Computed values

[r²SCAN+rVV10] triclinic CsTe3Se (space group P-1): distance to the convex hull = 46 meV per atom, cohesive energy (E_coh) = 2.67 eV atom⁻¹, mass per unit volume = 5.06 g/cm^3, spin-orbit-corrected formation energy per atom = -0.474 eV atom⁻¹
[r²SCAN+rVV10 with HSE06 band edges] hexagonal lanthanum zinc gallium selenide La3ZnGaSe7 (space group P63), vacancy on the Ga sublattice (remark: further charges may be stable): trap level Et − Ev (+/-) = 0.66 eV, trap depth Ec − Et (+/-) = 1.79 eV, trap level Et − Ev (2-/3-) = 1.14 eV, trap depth Ec − Et (2-/3-) = 1.32 eV